DFT results

crystal	space group	system	method	remark	result
triclinic C20H10N4O2	No. 2	-	r2SCAN+rVV10	-	electron mass (at 13° from the normal to the ac plane) 3.2 m_e; electron mass (at 16° from the normal to the ab plane) 5.1 m_e; electron mass (at 17° from a) 9.1 m_e
rhombohedral Bi3O6Sc	No. 148	-	r2SCAN shifted to the HSE06 gap	-	onset of direct absorption at 1 per μm 3.62 eV; calculated onset above band gap 0.16 eV; onset of direct absorption at 10 per μm 4.06 eV; direct absorption at 589 nm 0.00 per μm; efficiency of an ideal solar cell 0.5 μm thick by direct absorption 0.8 %
monoclinic barium hydroxide	No. 14	mobile electrons	r2SCAN + SOC	-	Seebeck coefficient at 900 K (doping 1e+18 per cm³) -532 μV/K; Seebeck coefficient at 900 K (doping 1e+19 per cm³) -335 μV/K; Seebeck coefficient at 900 K (doping 1e+20 per cm³) -154 μV/K
orthorhombic CuSnZr	No. 62	-	DFT-r2SCAN	-	calculated band gap with spin-orbit coupling 0.00 eV
cubic Cu3NiSe4	No. 215	-	DFT-r2SCAN	-	largest spin moment within a sphere 0.74 μB
amorphous Si0.64Sc0.22La0.14O1.171N0.433	-	-	a learned potential	-	density 3.491 g/cm³; number density 75.930 atoms/nm³; mean coordination of the cations 4.803
Pb2CGe	R3m	-	LAK	-	density of states within about 0.2 eV of the Fermi level 0.216 states/eV per atom
monoclinic Cl4CuV	No. 10	-	r2SCAN+U+rVV10	-	magnetisation 0.18 T; spin polarisation at Fermi level 100 %
Fm-3m Rb2TeCl6(100) on Immm LiC(011)	-	-	r2SCAN+rVV10	-	work of separation 0.166 J/m²; shortest distance across 2.69 Å; interface dipole -0.0953 eV
tetragonal CaO3Zn2	No. 119	-	GW (G₀W₀@PBE)	-	calculated smallest direct gap 2.841 eV
tetragonal CoGa3	No. 136	dilute limit of Sn doping	DFT-r2SCAN	it replaces Ga	heat of solution at saturation 0.60 eV; change of volume 4.3 Å³ per solute atom
cubic PbPd2Pm	No. 225	-	DFT-r2SCAN	-	density 11.23 g/cm³; states at Fermi level 0.592 per eV per atom
orthorhombic Ge2Pt3	No. 62	-	DFT-r2SCAN	-	rms displacement along one axis at 0 K (Pt) 0.033 Å; rms displacement along one axis at 0 K (Ge) 0.040 Å
PbCdSnS3	P3m1	-1.5% biaxial strain in the (0001) plane	DFT (LDA)	-	energy relative to the unstrained cell 3.240 meV/atom; mean in-plane stress, positive in tension -1.522 GPa
tetragonal Ba2IrO6Pd	No. 87	-	DFT-HSE06	-	calculated least direct gap 1.18 eV
orthorhombic Al4Be2Cu	No. 63	-	DFT-r2SCAN	-	density 3.43 g/cm³; energy above competing phases 161 meV/atom; cohesive energy 3.62 eV/atom; states at Fermi level 0.27 per eV per atom
orthorhombic Ag2F5Mg	No. 60	-	DFT-HSE06	-	calculated band gap 0.00 eV
rhombohedral AlNiTe	No. 160	-	r2SCAN+rVV10	-	bulk modulus 49 GPa
orthorhombic AuSe2Y3	No. 71	-	r2SCAN+rVV10	-	absorption of a small sphere in water (400 to 700 nm) 22 μm²/μm³; absorption of a small sphere in water (700 to 1350 nm) 11 μm²/μm³
tetragonal dysprosium niobate	No. 88	Va_Dy center, in the growth that favours it most	r2SCAN with HSE06 band edges	further charges may be stable	formation energy with Fermi level at valence band top (charge +3) 3.45 eV; formation energy with Fermi level at valence band top (charge +1) 4.96 eV; formation energy with Fermi level at valence band top (charge 0) 6.16 eV; formation energy with Fermi level at valence band top (charge -1) 7.34 eV; formation energy with Fermi level at valence band top (charge -2) 8.61 eV; formation energy with Fermi level at valence band top (charge -3) 9.93 eV
tetragonal CrIr2V	No. 123	(101) surface	DFT-r2SCAN	-	surface energy 2.82 J/m2
WMoB2	Pmc21	-	DFT-r2SCAN	-	interband ε2 (0.5 eV) 95; interband ε2 (0.75 eV) 68; interband ε2 (1 eV) 48; interband ε2 (1.25 eV) 32; interband ε2 (1.5 eV) 28; interband ε2 (2 eV) 23
cubic NbSe4Tl3	No. 217	-	r2SCAN+rVV10 and r2SCAN	-	electron Frohlich coupling 2.74; electron polaron binding 37 meV; electron polaron mass 2.1 m_e; hole Frohlich coupling 2.18; hole polaron binding 30 meV; hole polaron mass 1.1 m_e
Zr3As	P42/n	-	DFT-r2SCAN	-	plasma frequency 1.56 eV; rms Fermi velocity 1.69 ×10⁵ m/s; resistivity times mean free path 37.6 ×10⁻¹⁶ Ω m²; lowest plasma frequency 1.37 eV; highest plasma frequency 1.89 eV; resistivity times mean free path along best axis 28.4 ×10⁻¹⁶ Ω m²